First-principles data

According to HSE06, Y2SeS2 in Ibca has a calculated VBM–CBM gap of 2.82 eV. According to r2SCAN, La2YCu9 in R-3m has a real part of the relative permittivity at 633 nm of -10 and an imaginary part of the dielectric constant at a wavelength of 633 nm of 17. According to the Bethe-Salpeter equation for an X-ray absorption spectrum (on r²SCAN's bands), α-CF4 in C2/c has a BSE absorption cross-section at the first C K-edge peak of 35.6 Mb. At the r2SCAN level, HoWB₄ in Pbam, No. 55 (at T = 300 K) shows a phonon frequency at 50% of cumulative κ_lat (grain size 100 nm) of 107 1/cm and a phonon frequency at 90% of cumulative κ_lat (grain size 100 nm) of 193 1/cm. At the r2SCAN level, VRh₈ in I4/mmm, No. 139 shows a net magnetization of 0.00 μ_B/atom. According to revTPSS, Sr2Sn4Te5S in C2/m (remark: doubtful: it includes the strain energy of another functional's geometry) has a formation energy of -0.82 eV per atom. At the r2SCAN level, Li₄MoO₅ in P-1, No. 2 (remark: without LO-TO splitting) shows a maximum zone-center phonon frequency (no LO-TO splitting) of 822 1/cm. According to HSE06, batisite (Na₂BaTi₂Si₄O₁₄) in Ima2, No. 46 has a calculated VBM–CBM gap of 5.33 eV.